DFT results

| Crystal | Symmetry | Method | Result |
|---|---|---|---|
| NiCuAl | Cmcm | optB88-vdW | unit cell volume 144.5 Å³; number of atoms in the cell 12; volume per atom 12.04 Å³ |
| TaNb5W4Mo2 | I4mm | r²SCAN | unit cell volume 402.5 Å³; number of formula units Z 2; volume per atom 16.77 Å³ |
| ordered MgS0.5Se0.5 | P3m1 | RPBE | unit cell volume (4 atoms) 102.9 Å³; volume per atom 25.72 Å³ |
| spinel CdIn2O4 | - | PBE+D3 | unit cell volume 793.3 Å³; number of atoms in the cell 56 |
| SnGeO | Cmcm | r2SCAN+rVV10 | unit cell volume 2933 Å³; number of formula units Z 52 |
| Mo6PbS8 Chevrel phase | - | PBE | unit cell volume (hexagonal axes) 865.2 Å³; number of atoms in the cell 45 |
| MgScCu2 | Fm-3m | PBEsol | unit cell volume (16 atoms) 250.8 Å³ |
| Hf3Ni3GaSi2 | P-62m | r²SCAN | unit cell volume (9 atoms) 132.5 Å³; volume per atom 14.72 Å³ |